Calculations on Ni<sub>2</sub>Cr<sub>3</sub>Y in P6/mmm, No. 191 with PET-OMat-S (machine-learned potential) yield a unit-cell volume (6 atoms) of 86.37 Å³.

With DFT (PBEsol), we obtain for Cu<sub>3</sub>Y<sub>3</sub>SiGe<sub>2</sub> in P-62m, No. 189 a cell volume (9 atoms) of 160.1 Å³.